Simulation summary

r2SCAN meta-GGA gives ScCu5Ga7 [Imm2] an interband ε2 (0.5 eV) of 92, an interband ε2 (0.75 eV) of 45, an interband ε2 (1 eV) of 36, an interband ε2 (1.25 eV) of 35, an interband ε2 (1.5 eV) of 39 and an interband ε2 (2 eV) of 36.

r2SCAN meta-GGA gives ScPd4Au4 [I4/mmm] an interband ε2 (3 eV) of 16 and an interband ε2 (5 eV) of 5.8.

r2SCAN meta-GGA gives HfTi2Bi [P4/mmm] an interband ε2 (3 eV) of 18 and an interband ε2 (5 eV) of 10.

r2SCAN meta-GGA gives MgNiB4 [Cmmm] an interband ε2 (0.5 eV) of 22, an interband ε2 (0.75 eV) of 16, an interband ε2 (1 eV) of 12, an interband ε2 (1.25 eV) of 10, an interband ε2 (1.5 eV) of 10 and an interband ε2 (2 eV) of 12.

r2SCAN meta-GGA gives MgPd3 [P6_3/mmc] an interband ε2 (3 eV) of 10 and an interband ε2 (5 eV) of 5.0.

r2SCAN meta-GGA predicts that Pd7As [Fm-3m] has an interband ε2 (3 eV) of 12 and an interband ε2 (5 eV) of 5.2.

r2SCAN meta-GGA predicts that La3Rh2Cu2Ge4 [Immm] has an interband ε2 (3 eV) of 11 and an interband ε2 (5 eV) of 8.3.

r2SCAN meta-GGA gives Ni6Ge2As [P-62m] an interband ε2 (0.5 eV) of 24, an interband ε2 (0.75 eV) of 26, an interband ε2 (1 eV) of 34, an interband ε2 (1.25 eV) of 40, an interband ε2 (1.5 eV) of 38 and an interband ε2 (2 eV) of 22.

r2SCAN meta-GGA predicts that Ca8Rh3Ag2 [Cmmm] has an interband ε2 (3 eV) of 5.6 and an interband ε2 (5 eV) of 4.6.

r2SCAN meta-GGA predicts that BaRhPt [Imma] has an interband ε2 (0.5 eV) of 35, an interband ε2 (0.75 eV) of 41, an interband ε2 (1 eV) of 33, an interband ε2 (1.25 eV) of 28, an interband ε2 (1.5 eV) of 25 and an interband ε2 (2 eV) of 19.

r2SCAN meta-GGA predicts that TiHg2Cd [P4/mmm] has an interband ε2 (0.5 eV) of 44, an interband ε2 (0.75 eV) of 24, an interband ε2 (1 eV) of 18, an interband ε2 (1.25 eV) of 17, an interband ε2 (1.5 eV) of 16 and an interband ε2 (2 eV) of 15.

r2SCAN meta-GGA predicts that Cu2Au8Sn [Cmmm] has an interband ε2 (3 eV) of 8.9 and an interband ε2 (5 eV) of 5.0.

r²SCAN+rVV10 gives IrTe2 [P-3m1] an interband ε2 (3 eV) of 14 and an interband ε2 (5 eV) of 9.1.

r2SCAN meta-GGA gives Al5Si [Cmmm] an interband ε2 (0.5 eV) of 193, an interband ε2 (0.75 eV) of 119, an interband ε2 (1 eV) of 57, an interband ε2 (1.25 eV) of 36, an interband ε2 (1.5 eV) of 29 and an interband ε2 (2 eV) of 38.

r2SCAN meta-GGA predicts that Ca2Ga3Ge [Cm] has an interband ε2 (3 eV) of 18 and an interband ε2 (5 eV) of 5.0.

r2SCAN meta-GGA gives TaPd5Zn [P4/mmm] an interband ε2 (0.5 eV) of 8.3, an interband ε2 (0.75 eV) of 7.6, an interband ε2 (1 eV) of 7.6, an interband ε2 (1.25 eV) of 14, an interband ε2 (1.5 eV) of 18 and an interband ε2 (2 eV) of 36.

r2SCAN meta-GGA predicts that LaPdSi3 [P2/m] has an interband ε2 (0.5 eV) of 44, an interband ε2 (0.75 eV) of 33, an interband ε2 (1 eV) of 26, an interband ε2 (1.25 eV) of 22, an interband ε2 (1.5 eV) of 20 and an interband ε2 (2 eV) of 17.

r2SCAN meta-GGA gives GdPdTl [P-62m] an interband ε2 (3 eV) of 14 and an interband ε2 (5 eV) of 7.0.

r²SCAN+rVV10 gives PtIrSe4 [P2/m] an interband ε2 (3 eV) of 14 and an interband ε2 (5 eV) of 5.9.

r2SCAN meta-GGA gives Hf2TiIr2In3 [Amm2] an interband ε2 (3 eV) of 17 and an interband ε2 (5 eV) of 12.

r²SCAN+rVV10 predicts that Ca3Rh2Bi4 [C2/m] has an interband ε2 (0.5 eV) of 43, an interband ε2 (0.75 eV) of 38, an interband ε2 (1 eV) of 32, an interband ε2 (1.25 eV) of 26, an interband ε2 (1.5 eV) of 20 and an interband ε2 (2 eV) of 13.

r2SCAN meta-GGA predicts that ScRu4ZnGa2 [P4/mmm] has an interband ε2 (0.5 eV) of 80, an interband ε2 (0.75 eV) of 48, an interband ε2 (1 eV) of 29, an interband ε2 (1.25 eV) of 19, an interband ε2 (1.5 eV) of 14 and an interband ε2 (2 eV) of 10.

r2SCAN meta-GGA gives ZrOs [Pm-3m] an interband ε2 (0.5 eV) of 2.8, an interband ε2 (0.75 eV) of 8.5, an interband ε2 (1 eV) of 18, an interband ε2 (1.25 eV) of 17, an interband ε2 (1.5 eV) of 16 and an interband ε2 (2 eV) of 23.

r2SCAN meta-GGA predicts that NbAgGa2 [P4/mmm] has an interband ε2 (0.5 eV) of 21, an interband ε2 (0.75 eV) of 19, an interband ε2 (1 eV) of 12, an interband ε2 (1.25 eV) of 11, an interband ε2 (1.5 eV) of 14 and an interband ε2 (2 eV) of 15.

r2SCAN meta-GGA predicts that Ti2Pt3Cu4 [C2/m] has an interband ε2 (3 eV) of 21 and an interband ε2 (5 eV) of 7.8.

r2SCAN meta-GGA predicts that TaNb2MoCo2 [Fmm2] has an interband ε2 (3 eV) of 23 and an interband ε2 (5 eV) of 15.

r2SCAN meta-GGA gives CaPd10P3 [Fm-3m] an interband ε2 (3 eV) of 10 and an interband ε2 (5 eV) of 5.6.

r2SCAN meta-GGA gives Nb4VMo [P-3m1] an interband ε2 (0.5 eV) of 125, an interband ε2 (0.75 eV) of 50, an interband ε2 (1 eV) of 30, an interband ε2 (1.25 eV) of 25, an interband ε2 (1.5 eV) of 23 and an interband ε2 (2 eV) of 25.

r2SCAN meta-GGA predicts that Ba3Sb2O7 [I4/mmm] has an interband ε2 (3 eV) of 0.19 and an interband ε2 (5 eV) of 2.2.

r2SCAN meta-GGA gives MnRh4Al3 [Pmmm] an interband ε2 (0.5 eV) of 35, an interband ε2 (0.75 eV) of 33, an interband ε2 (1 eV) of 29, an interband ε2 (1.25 eV) of 25, an interband ε2 (1.5 eV) of 22 and an interband ε2 (2 eV) of 19.

r2SCAN meta-GGA predicts that Ba2In3Ga4Sn [P-4m2] has an interband ε2 (3 eV) of 15 and an interband ε2 (5 eV) of 4.7.

r2SCAN meta-GGA predicts that ZrTa2 [Fd-3m] has an interband ε2 (0.5 eV) of 83, an interband ε2 (0.75 eV) of 27, an interband ε2 (1 eV) of 32, an interband ε2 (1.25 eV) of 32, an interband ε2 (1.5 eV) of 26 and an interband ε2 (2 eV) of 25.